Computed values

Within PBEsol+DMFT, ZrNbW4Cr2N4 (space group I4mm) (-2.4% uniaxial strain along [001]) is found to have a Sommerfeld parameter γ of 12.07 mJ/(mol K²).
Ba2O6RuSr (space group I4/m) (-1% isotropic strain within the (001) plane) was studied in PBEsol+DMFT (remark: not the ground state), where its Sommerfeld parameter γ equals 68.78 mJ/(mol K²).
Within PBEsol+DMFT, Rh3Sc2Ti (space group Cmmm) is found to have a Sommerfeld parameter γ of 12.180 mJ/(mol K²).
LaMnP2Ru (space group F222) was studied in PBEsol+DMFT, where its Sommerfeld parameter γ equals 8.740 mJ/(mol K²).